Computed values

VInCsCl6 [P312], spin spiral with a rotation angle of 90°; DFT-PBEsol; largest spin moment on one atom 2.458 μB; energy relative to the parallel start -0.258 meV per V atom
IrRhEu [Imma]; DFT (r2SCAN); states at Fermi level with spin-orbit coupling 1.68 per eV per atom
Cd4OS3 [Pmn2_1], missing cadmium atom, site 4b, x/a = 0.23, y/b = 0.68, z/c = 0.0; hybrid DFT (HSE06); transition level above valence band (0/-2) 1.21 eV; transition level below conduction band (0/-2) 0.56 eV
V(110) on YAlO3(001) (orthorhombic perovskite structure); r2SCAN+rVV10 (remark: this method failed a lab check: a work of adhesion's change between two substrates); work of separation 2.57 J/m²; work of adhesion (at most twice the metal's surface energy) 2.57 J/m²; contact angle 96.9 degrees
Na2CdZn3AlGaO8 [P1]; DFT-PBEsol; computed band gap 1.7 eV
Sn2Cd4Se3S5 [Pm]; optPBE-vdW; electron effective mass 0.19 electron masses
Mg2SeTe [R3m]; DFT (r2SCAN); computed smallest direct gap 2.384 eV
hexagonal Na3Sb(10-10)/monoclinic Y2SiO5(11-1); r2SCAN+rVV10 with HSE06 band edges; valence offset (film less substrate) 4.10 eV; conduction offset (film less substrate) -1.57 eV
InMg3Y4 [R-3m]; DFT (r2SCAN); states at the Fermi level per eV per atom of its element (Y 4d) 1.49; states at the Fermi level per eV per atom of its element (In 5s) 0.005; states at the Fermi level per eV per atom of its element (In 5p) 0.30
Cd4Te3Se [R3m]; r2SCAN+rVV10; isochoric specific heat at 298 K 0.213 J/(g K)
BiLaO3 [R3c], electron transport; HSE06 + spin-orbit coupling; Seebeck coefficient at 600 K (doping 1e+18 per cm³) -731 μV/K; Seebeck coefficient at 600 K (doping 1e+19 per cm³) -532 μV/K; Seebeck coefficient at 600 K (doping 1e+20 per cm³) -335 μV/K; Seebeck coefficient at 600 K (doping 1e+21 per cm³) -142 μV/K
KCN [Cc]; DFT (r2SCAN); field gradient Vzz (N) -9.32 ×10²¹ V/m²; field gradient's asymmetry (N) 0.02; quadrupole coupling size (N) 4.61 MHz; highest NQR line (N) 3.48 MHz